DFT results

Compound, Space group, Method, Result
Ti5V3, P4/mmm, r2SCAN-L, volume of the conventional unit cell (8 atoms) 126.0 Å³
W3Mo5, C2, PET-OMAD-S (machine-learned potential), volume of the conventional unit cell 247.6 Å³; number of formula units Z 2; volume per atom 15.47 Å³
V5W2Cr, I4/mmm, r²SCAN, volume of the conventional unit cell 218.2 Å³; number of formula units Z 2
InSbS3, Cmc21, MACE-MPA-0+D3(BJ) (machine-learned potential), volume of the conventional unit cell 476.1 Å³; number of formula units Z 4
Tb3CoNi, C2/m, r²SCAN, volume of the conventional unit cell 448.6 Å³; number of atoms in the cell 20; volume per atom 22.43 Å³
ZnAl2Si4P2S, R3m, r²SCAN, volume of the conventional unit cell (hexagonal axes) 609.9 Å³; number of formula units Z 3; volume per atom 20.33 Å³
GaN, -, r²SCAN, volume of the conventional unit cell (4 atoms) 45.75 Å³
Cd2Mn3O8, C2/m, r2SCAN+U, volume of the conventional unit cell (26 atoms) 293.3 Å³
Bi3SbTe6, Cm, PET-MAD-S 1.6+D3(BJ) (machine-learned potential), volume of the conventional unit cell (20 atoms) 689.8 Å³; volume per atom 34.49 Å³
PtAgO2, P2/m, SevenNet-0 (machine-learned potential), volume of the conventional unit cell 114.4 Å³; number of atoms in the cell 8
TaNb5, F-43m, GGA-PBEsol, volume of the conventional unit cell (Z = 4) 435.5 Å³; volume per atom 18.15 Å³
Hf2CoNi, P4/mmm, r²SCAN, volume of the conventional unit cell 63.44 Å³; number of atoms in the cell 4
V5In, Cmmm, MACE-MPA-0 (machine-learned potential), volume of the conventional unit cell (Z = 2) 177.4 Å³
B1 ZrC, -, PET-OMAD-S (machine-learned potential), volume of the conventional unit cell (8 atoms) 101.8 Å³; volume per atom 12.72 Å³
BaPdAgIn, R3m, r²SCAN, "volume of the conventional unit cell (hexagonal axes, Z = 3) 328.7 Å³"
ZrRuIn5, P4/mmm, r²SCAN, volume of the conventional unit cell 151.4 Å³; number of atoms in the cell 7
MoRuCuAl6, I4mm, LDA, volume of the conventional unit cell 294.8 Å³; number of atoms in the cell 18
HgZn2In2O6, R3m, HSE, "volume of the conventional unit cell (hexagonal axes, 33 atoms) 449.5 Å³"
PtSi2, Fm-3m, optB86b-vdW, volume of the conventional unit cell 195.2 Å³; number of atoms in the cell 12
Ta5W3, P4/mmm, r²SCAN, volume of the conventional unit cell (Z = 1) 137.1 Å³; volume per atom 17.14 Å³
Mg2ZrCu4Ge, P4/mmm, OFR2, volume of the conventional unit cell 120.5 Å³; number of formula units Z 1
Al2PAs, R3m, GGA-PBEsol, volume of the conventional unit cell (hexagonal axes) 259.9 Å³; number of formula units Z 3
Ru2TaSn, I4/mmm, r²SCAN, volume of the conventional unit cell 128.5 Å³; number of formula units Z 2
Nb4VCN4, P-6m2, r2SCAN-L, volume of the conventional unit cell 106.2 Å³; number of atoms in the cell 10; volume per atom 10.62 Å³
TaMnPd6, P4/mmm, r²SCAN, volume of the conventional unit cell 120.6 Å³; number of formula units Z 1
GaAlP2, P3m1, PET-OMAD-S (machine-learned potential), volume of the conventional unit cell 81.21 Å³; number of atoms in the cell 4; volume per atom 20.30 Å³
LuInV2O8, I-4m2, CHGNet 0.3.0 (machine-learned potential), volume of the conventional unit cell 312.2 Å³; number of formula units Z 2
CsSe3Cl, R3m, AM05, "volume of the conventional unit cell (hexagonal axes, Z = 3) 646.3 Å³"
Mo4Rh8Co3Ni, Cm, MACE-MPA-0 (machine-learned potential), volume of the conventional unit cell (Z = 2) 435.3 Å³
C7H11N3O4, P21, r2SCAN+rVV10, volume of the conventional unit cell (50 atoms) 448.5 Å³; volume per atom 8.970 Å³
Sr2AsI, R-3m, PET-OMat-S+D3(BJ) (machine-learned potential), volume of the conventional unit cell (hexagonal axes) 419.1 Å³; number of atoms in the cell 12; volume per atom 34.92 Å³
Sn2GeSi2, R-3m, r²SCAN, volume of the conventional unit cell (hexagonal axes) 786.4 Å³; number of atoms in the cell 30